First-principles data

CdSnSb2 (I-42d), (110) surface, 18.4 Å film by PET-MAD-S 1.6 (machine-learned potential) => E_surf 0.48 J m⁻²
Sn15MoGe16Si31As (001) (P1, No. 1) by r²SCAN => E_surf 1.01 J m⁻²
LiZnPO4 (Pna21), (100) surface, ending in LiZnO2 over O by r²SCAN => E_surf 0.68 J m⁻²
Pt2LaSi2 (100) (P4/nmm, No. 129) by r²SCAN => E_surf 1.27 J m⁻²